DFT results

1. ScPS4(011) slab [P-1, #2], top layer S, then S, P and Sc: r²SCAN+rVV10 specific surface energy 0.21 J m-2
2. KAuN4O12 [P21/c, #14]: r²SCAN shifted to the HSE06 gap direct optical absorption onset E_onset at 1 μm⁻¹ 3.90 eV, theoretical onset–gap separation (E_onset − E_gap) 0.02 eV, direct optical absorption onset E_onset at 10 μm⁻¹ 4.03 eV, direct-transition absorption coefficient α(589 nm) 0.00 per μm, ideal PCE at 0.5 μm absorber thickness (direct transitions only) 0.1 %
3. GaNiCr4C2 [P-6m2, #187], +1.5% uniaxial strain parallel to [11-20]: MN12-L reflectance at 589 nm 60.60 %, real refractive index (589 nm) 3.337, optical extinction coefficient at a wavelength of 589 nm 3.882, real refractive index (193 nm) 2.046, optical extinction coefficient at a wavelength of 193 nm 3.031
4. lithiated spinel TiLiO2: DFT (r2SCAN) ρ 3.97 g/cc, formation energy with respect to competing phases 37 meV atom⁻¹, N(EF) 0.35 per eV per atom; vs experimental value: TiLiO2 (Fm-3m): density 3.8 g/cm³ (powder, cubic, disordered Li and Ti)
5. SnSc2Sb [Cmcm, #63]: r²SCAN+rVV10 V/N 24.4 Å3/atom
6. V2O3F [Cmcm, #63]: r²SCAN+U and HSE06 maximum polar-mode LO frequency ωLO 917 cm-1
7. CrTi [P63/mmc, #194]: DFT (r2SCAN) theoretical energy gap 0.00 eV
8. hexagonal WC [P-6m2, #187], at a temperature of 600 K: DFT (r2SCAN) median mean free path (MFP) of heat-conducting phonons 240 nm, median group speed of heat-conducting phonon modes 3.1 km s⁻¹, median phonon lifetime (heat-carrying modes) 61 ps
9. ErIrGe2 [Immm], 193Ir Mössbauer spectrum: DFT (r2SCAN) Ir Mössbauer shift δ (w.r.t. Ir metal) 0.22 mm/s
10. HfNBr [Pmmn, #59]: r²SCAN+rVV10 n(Hf 5d) per atom summed over filled states 2.0, Hf 5d-band center vs. VBM (occupied states) -3.40 eV, n(N 2p) per atom summed over filled states 4.2, N 2p-band center vs. VBM (occupied states) -2.83 eV, n(Br 4p) per atom summed over filled states 5.3, Br 4p-band center vs. VBM (occupied states) -2.57 eV
11. P3TeO9 [Cc]: DFT (r2SCAN) band gap pressure coefficient 29.5 meV/GPa, theoretical band gap volume deformation potential -0.67 eV, logarithmic volume derivative of the magnetic moment 0.05, bulk modulus 22.8 GPa
12. CoNiMg6O8 [P4/mmm, #123]: r²SCAN+U shifted to the HSE06 gap long-wavelength refractive index 1.82, high-frequency dielectric constant 3.30, real refractive index (589 nm) 1.84, long-wavelength refractive-index anisotropy 0.002, birefringence at a wavelength of 589 nm 0.003, Abbe number 40
13. GaPSSe3 [P1]: DFT (r2SCAN) lowest optical phonon frequency at Γ (imaginary shown as negative) 60.27 cm-1, ⟨ε∞⟩ 6.064, mean long-wavelength refractive index 2.463
14. Sc3VO7 [C2221]: GW (G0W0 from r²SCAN) theoretical energy gap 3.09 eV
15. Ag3Pt [P63/mmc, #194], relaxed from Cmcm: DFT (PBEsol) (remark: without LO-TO splitting) highest Γ-point phonon frequency 206 cm-1
16. AlZn2Ir2NiZr3 [Amm2, #38]: DFT (r2SCAN) R at λ = 450 nm 54 %, R at λ = 550 nm 57 %, R at λ = 633 nm 54 %, R at λ = 650 nm 53 %
17. HgLi2Se [Fm-3m, #225]: DFT (r2SCAN) orientationally averaged effective hole mass (harmonic average) 0.107 m_e
18. InNi2Lu2 [P4/mbm, #127]: DFT (r2SCAN) principal EFG component Vzz at the Lu site 11.6 ×10²¹ V/m², EFG asymmetry (Lu) 0.21, Lu quadrupolar coupling constant CQ (absolute value) 981 MHz, frequency of the uppermost Lu NQR line 209 MHz, principal EFG component Vzz at the Ni site 6.68 ×10²¹ V/m², EFG asymmetry (Ni) 0.17
19. amorphous Si:H (42 at.% H, 1.881 g/cc): r²SCAN+rVV10 (remark: a learned potential made the glass) cv (harmonic, 100 K) 0.336 J g⁻¹ K⁻¹, cv (harmonic, 150 K) 0.521 J g⁻¹ K⁻¹, cv (harmonic, 200 K) 0.683 J g⁻¹ K⁻¹, cv (harmonic, 250 K) 0.812 J g⁻¹ K⁻¹, cv (harmonic, 300 K) 0.911 J g⁻¹ K⁻¹, cv (harmonic, 400 K) 1.04 J g⁻¹ K⁻¹
20. Ti2Zn2Ga [Cmmm]: DFT (r2SCAN) shortest Zn–Zn bond length 2.60 Å, shortest Ga–Ga bond length 2.76 Å, shortest Ti–Ti bond length 2.76 Å
21. C6H2Cl3OTl [C2/c, #15]: r²SCAN+rVV10 shifted to the HSE06 gap long-wavelength refractive index 1.98, high-frequency dielectric constant 3.91, real refractive index (589 nm) 2.06, long-wavelength refractive-index anisotropy 0.334, birefringence at a wavelength of 589 nm 0.374, Abbe number 16
22. BeZn3Te4 [I-42m, #121], Pm on the Zn site (PmZn), site at 0 0 0, multiplicity 2, Wyckoff letter a: r²SCAN+rVV10 with HSE06 band edges (remark: 4f levels left out) (+/0) thermodynamic transition level above the valence band edge 1.90 eV, donor ionization energy (+/0) 0.89 eV, acceptor ionization energy (0/-) 2.21 eV, (0/-) thermodynamic transition level below the conduction band edge 0.58 eV, (-/2-) thermodynamic transition level above the valence band edge 2.69 eV, (-/2-) thermodynamic transition level below the conduction band edge 0.09 eV
23. RbCrSe2 [R-3m]: r²SCAN+rVV10 net magnetic moment μ 0.75 μ_B/atom
24. Al2InB2N5 [Imm2, #44]: HSE06+BSE lowest direct exciton binding energy 0.420 eV, lowest bright exciton energy 2.967 eV, n at 589 nm including e–h interaction 2.341
25. α-PbO2-type TiO2, F on the O site (FO): hybrid DFT (HSE06) (remark: further charges may be stable) (+/0) thermodynamic transition level above the valence band edge 3.65 eV, donor ionization energy (+/0) 0.55 eV
26. Au5Cu2La5 [C2/m, #12]: DFT (r2SCAN) (ρλ)_max (worst transport axis) 33.6 ×10⁻¹⁶ Ω m²
27. MnRbCl3 [Pm-3m, #221]: r²SCAN+U net magnetic moment μ 0.00 μ_B/atom
28. BiY6As2P3 [C2/m, #12]: DFT (r2SCAN) minimum yttrium–phosphorus bond distance d_min 2.79 Å, minimum yttrium–arsenic bond distance d_min 2.91 Å, minimum yttrium–bismuth bond distance d_min 3.04 Å
29. BiCrO4 [P2/c]: r²SCAN+U+rVV10 partial DOS of Bi 6s states at EF per eV and Bi atom 0.009, partial DOS of Bi 6p states at EF per eV and Bi atom 0.036, partial DOS of Cr 3d states at EF per eV and Cr atom 0.17, partial DOS of O 2p states at EF per eV and O atom 0.030
30. SnHgK2Te2Se2 [Fmm2, #42]: r²SCAN+rVV10 E_hull 14 meV atom⁻¹, cohesive energy 2.83 eV atom⁻¹, ρ 5.39 g/cc, energy of formation including the spin-orbit interaction -0.773 eV atom⁻¹
31. IrRhPdO6 [P-31c, #163]: hybrid DFT (HSE06) theoretical Eg (one spin channel) 1.53 eV
32. Al2GaBP4 [Pmm2, #25], at a pressure of 3 GPa: RS-DDH theoretical energy gap 1.52 eV